{"formula": "Ag1 Ba2 O6 Sb1", "sg": "I4/m, no. 87", "xc": "MACE-MPA-0 (machine-learned potential)", "cell volume [Å³]": 313.1, "number of formula units Z": 2}
{"formula": "B1 Hf3 N1", "sg": "R3m, no. 160", "xc": "DFT (LDA)", "cell volume V (hexagonal axes, 15 atoms) [Å³]": 215.9}
{"formula": "Hf1 O4 Zr1", "sg": "Pban, no. 50", "xc": "SevenNet-0 (machine-learned potential)", "conventional cell volume (12 atoms) [Å³]": 138.1}
{"formula": "Be4 H2 O9 Si2", "sg": "Cmc21, no. 36", "xc": "vdW-DF-cx", "unit cell volume (68 atoms) [Å³]": 604.5}
{"formula": "H3B3O6", "sg": "Pnma", "xc": "r2SCAN+rVV10", "cell volume (48 atoms) [Å³]": 446.9}
{"formula": "Ge1 O6 Th1 Ti1", "sg": "Cm, no. 8", "xc": "DFT (PBEsol)", "unit cell volume [Å³]": 226.1, "number of formula units Z": 2}
{"formula": "monazite-type SrSeO4", "xc": "DFT (PBEsol)", "conventional cell volume [Å³]": 346.5, "number of formula units Z": 4}
{"formula": "Ge1 Pb2 S1 Se2", "sg": "Imm2, no. 44", "xc": "DFT (PBEsol)", "unit cell volume (12 atoms) [Å³]": 302.6}